[r²SCAN+rVV10] amorphous Ta76Si24 oxide (remark: a learned potential made the glass; this method failed its lab check; its conductivities tend to be low): Allen-Feldman thermal conductivity at 300 K = 0.614 W/(m K), thermal diffusivity at 300 K = 0.304 mm²/s
[r²SCAN+rVV10] amorphous Si90H10 at 2.313 g/cm³ (remark: a learned potential made the glass; this method failed its lab check; its conductivities tend to be low): Allen-Feldman thermal conductivity at 300 K = 0.700 W/(m K), thermal diffusivity at 300 K = 0.404 mm²/s
[r²SCAN+rVV10] amorphous Hf23.6Al11.6O64.7 (remark: a learned potential made the glass; this method failed its lab check; its conductivities tend to be low): Allen-Feldman thermal conductivity at 300 K = 0.849 W/(m K), thermal diffusivity at 300 K = 0.335 mm²/s